DFT results

Compound  Space group  Case  Method  Calculated Kohn–Sham gap in the local-density approximation (LDA) [eV]
TlLuSe2  R-3m  compare: elements  LDA  0.66
La1 Pt1 Sb1  P6₃mc  compare: elements  LDA  0.00